La2Rh7 (R-3m, rhombohedral), La 3d level, reference: fcc lanthanum, in space group 225 / DFT-r2SCAN / core-level binding energy shift due to initial-state effects -1.27 eV